C14H4N2O8Pb2 in C2/c | r²SCAN+rVV10 | band gap pressure coefficient -35.2 meV/GPa | calculated band gap volume deformation potential 0.86 eV | calculated aV (lowest direct gap) 1.02 eV | bulk modulus (K) 24.3 GPa
SrAgCoF6 in P4_2nm, no. 102 | r²SCAN+U | band gap pressure coefficient -59.3 meV/GPa | calculated band gap volume deformation potential 3.95 eV | calculated aV (lowest direct gap) 3.85 eV | d ln M/d ln V 0.07 | bulk modulus (K) 66.7 GPa
YP5 in P2_1/m, no. 11 | DFT-r2SCAN | band gap pressure coefficient -19.3 meV/GPa | calculated band gap volume deformation potential 1.30 eV | calculated aV (lowest direct gap) 0.80 eV | bulk modulus (K) 67.5 GPa
Ag5CoF8 in I-4, no. 82 | r²SCAN+U | band gap pressure coefficient 4.9 meV/GPa | calculated band gap volume deformation potential -0.27 eV | calculated aV (lowest direct gap) -0.74 eV | d ln M/d ln V 0.01 | bulk modulus (K) 54.7 GPa
AgCu2VSe4 in P-42m, no. 111 | DFT-r2SCAN | band gap pressure coefficient -0.7 meV/GPa | calculated band gap volume deformation potential 0.02 eV | calculated aV (lowest direct gap) -1.60 eV | bulk modulus (K) 32.3 GPa
CaLaCuS3 in Pnma, no. 62 | DFT-r2SCAN | band gap pressure coefficient -21.4 meV/GPa | calculated band gap volume deformation potential 1.49 eV | calculated aV (lowest direct gap) 1.43 eV | bulk modulus (K) 69.6 GPa
AgAu2F8 in P-1, no. 2 | r²SCAN+rVV10 | band gap pressure coefficient -53.5 meV/GPa | calculated band gap volume deformation potential 1.86 eV | d ln M/d ln V 0.26 | bulk modulus (K) 34.8 GPa
alumotantite (AlTaO4) | DFT-r2SCAN | band gap pressure coefficient 12.8 meV/GPa | calculated band gap volume deformation potential -3.36 eV | calculated aV (lowest direct gap) -2.96 eV | bulk modulus (K) 263 GPa
NaCdAsO4 in Pnma | DFT-r2SCAN | band gap pressure coefficient 33.6 meV/GPa | calculated band gap volume deformation potential -2.71 eV | calculated aV (lowest direct gap) -2.71 eV | bulk modulus (K) 80.5 GPa
C13H14O3 in P-1, no. 2 | r²SCAN+rVV10 | band gap pressure coefficient -77.7 meV/GPa | calculated band gap volume deformation potential 0.92 eV | calculated aV (lowest direct gap) 0.79 eV | bulk modulus (K) 11.8 GPa
Ca7IrN6 in Ibam | DFT-r2SCAN | band gap pressure coefficient 0.3 meV/GPa | calculated band gap volume deformation potential -0.03 eV | calculated aV (lowest direct gap) -0.17 eV | d ln M/d ln V 0.10 | bulk modulus (K) 89.1 GPa
Y2Zr8O19 in P-4m2, no. 115 | DFT-r2SCAN | band gap pressure coefficient -12.8 meV/GPa | calculated band gap volume deformation potential 2.55 eV | calculated aV (lowest direct gap) 4.07 eV | bulk modulus (K) 199 GPa
BaSb2Te4 in Cmcm, no. 63 | r²SCAN+rVV10 | band gap pressure coefficient -62.7 meV/GPa | calculated band gap volume deformation potential 2.58 eV | calculated aV (lowest direct gap) 2.58 eV | bulk modulus (K) 41.2 GPa
C14H24F4N4Ti in P-1, no. 2 | r²SCAN+rVV10 | band gap pressure coefficient -121 meV/GPa | calculated band gap volume deformation potential 1.68 eV | calculated aV (lowest direct gap) 1.70 eV | bulk modulus (K) 13.9 GPa
C12H16N4Na in C2/c | r²SCAN+rVV10 | band gap pressure coefficient -26.5 meV/GPa | calculated band gap volume deformation potential 0.28 eV | calculated aV (lowest direct gap) 0.35 eV | bulk modulus (K) 10.7 GPa
C13H8Cl2O in C2/c, no. 15 | r²SCAN+rVV10 | band gap pressure coefficient -137 meV/GPa | calculated band gap volume deformation potential 1.69 eV | calculated aV (lowest direct gap) 1.72 eV | bulk modulus (K) 12.3 GPa
La3OsO7 in Cmcm | DFT-r2SCAN | band gap pressure coefficient -14.8 meV/GPa | calculated band gap volume deformation potential 1.79 eV | calculated aV (lowest direct gap) 1.47 eV | d ln M/d ln V 0.03 | bulk modulus (K) 121 GPa
Tl4Si5O12 in C2/c | DFT-r2SCAN | band gap pressure coefficient 7.8 meV/GPa | calculated band gap volume deformation potential -0.19 eV | calculated aV (lowest direct gap) -0.45 eV | bulk modulus (K) 24.0 GPa
Ca2Co3O8 in P-1, no. 2 | r²SCAN+U | band gap pressure coefficient -5.4 meV/GPa | calculated band gap volume deformation potential 0.79 eV | calculated aV (lowest direct gap) 0.38 eV | d ln M/d ln V 0.78 | bulk modulus (K) 146 GPa
BaVN2 in Cmce, no. 64 | DFT-r2SCAN | band gap pressure coefficient 12.9 meV/GPa | calculated band gap volume deformation potential -1.20 eV | calculated aV (lowest direct gap) 0.93 eV | bulk modulus (K) 92.9 GPa
Ba2CrMoO6 in I4/mmm | r²SCAN+U | band gap pressure coefficient -7.0 meV/GPa | calculated band gap volume deformation potential 1.18 eV | calculated aV (lowest direct gap) 1.18 eV | d ln M/d ln V 0.39 | bulk modulus (K) 169 GPa
PbMn(SO4)2 in P43212 | r²SCAN+U | band gap pressure coefficient 20.2 meV/GPa | calculated band gap volume deformation potential -1.45 eV | calculated aV (lowest direct gap) -1.33 eV | d ln M/d ln V 0.02 | bulk modulus (K) 71.7 GPa
Ba3Sc2(PO4)4 in P2_1/c, no. 14 | DFT-r2SCAN | band gap pressure coefficient 67.0 meV/GPa | calculated band gap volume deformation potential -3.59 eV | calculated aV (lowest direct gap) -3.59 eV | bulk modulus (K) 53.5 GPa
Hf3ZrS8 in R-3m, no. 166 | r²SCAN+rVV10 | band gap pressure coefficient -183 meV/GPa | calculated band gap volume deformation potential 5.09 eV | calculated aV (lowest direct gap) 5.55 eV | bulk modulus (K) 27.8 GPa